Simulation summary

Q: What does MACE-MPA-0 (machine-learned potential) give for rock-salt TiN (Fm-3m)?
A: The unit-cell volume is 76.22 Å³, the number of atoms in the cell is 8 and the volume per atom is 9.527 Å³.

Q: What does RPBE give for ω-tantalum metal?
A: The unit-cell volume (3 atoms) is 57.00 Å³.

Q: What does DFT-PBEsol give for SnAsGe2 (Pmm2)?
A: The unit-cell volume (4 atoms) is 83.31 Å³.

Task: estimate the DFT (r2SCAN) result for Cs3Sr2CaF9 (P-3m1).
Answer: unit-cell volume (Z = 1) 306.9 Å³